{"compound": "Cl1 Ge1", "space_group": "R-3m", "method": "HSE", "calculated minimum direct band gap [eV]": 1.09}
{"compound": "I4 Mn1 Sn1", "space_group": "C2/m", "method": "HSE", "calculated minimum direct band gap [eV]": 2.64, "calculated energy gap including spin-orbit interaction [eV]": 2.50}
{"compound": "Co2Te3O7(SeO3)", "space_group": "Pnma", "method": "HSE", "calculated minimum direct band gap [eV]": 3.79, "calculated energy gap including spin-orbit interaction [eV]": 3.69}
{"compound": "Fe1 O6 Ti1 Tl2", "space_group": "R3", "method": "HSE", "calculated minimum direct band gap [eV]": 0.93}